Calculated properties

According to HSE, Au3Hf2Zn in P4mm, No. 99 has a computed band gap of 0.00 eV.
At the HSE06+D3(BJ) level, HfSSnTe3 in P-1, No. 2 shows a computed band gap of 0.00 eV.